Crystal, Symmetry, Method, Result
K2AcYSe4, P2/m, r2SCAN+SOC, conventional cell volume (Z = 1) 255.2 Å³; volume per atom 31.90 Å³
elpasolite Rb2KAlF6, Fm-3m, PBE, conventional cell volume 687.6 Å³; number of formula units Z 4
ScPd8Cu2, C2/m, r2SCAN, conventional cell volume (22 atoms) 322.7 Å³
Si4O7(OH)2, P21, r2SCAN+rVV10, conventional cell volume (30 atoms) 375.6 Å³; volume per atom 12.52 Å³